Calculated properties

## La2ZrIr4Ga3 [P-4m2]
r2SCAN results
cell volume V (Z = 1): 197.5 Å³
volume per atom: 19.75 Å³

## SnGe2SeTe2 [Cm, monoclinic]
PET-OMat-S (machine-learned potential) results
unit cell volume: 344.2 Å³
number of atoms in the cell: 12